- hcp Ru: GFN1-xTB (tight binding) unit-cell volume 28.11 Å³, number of atoms in the cell 2
- YGaSe2 (R-3m): PET-OMat-S (machine-learned potential) unit cell volume (hexagonal axes) 322.6 Å³, number of formula units Z 3
- CdAg2GeSeTe3 (P1): PET-OMat-S (machine-learned potential) (remark: doubtful: a label or description may not fit the structure that was computed) cell volume V (Z = 1) 253.4 Å³, volume per atom 31.67 Å³
- AlCu2BS4 (I-4): r2SCAN+rVV10 volume of the unit cell (16 atoms) 256.0 Å³
- HfRh10Ge5 (Pm): DFT (PBEsol) cell volume 225.6 Å³, number of formula units Z 1
- Ba2Zn4Al2SiGe (Amm2): DFT (r2SCAN) unit cell volume 434.7 Å³, number of atoms in the cell 20
- LiRbGeO3 (P21): DFT (r2SCAN) volume of the conventional unit cell 184.8 Å³, number of atoms in the cell 12
- In2SiSTe2 (I4mm): DFT (PBEsol) unit cell volume 328.1 Å³, number of formula units Z 2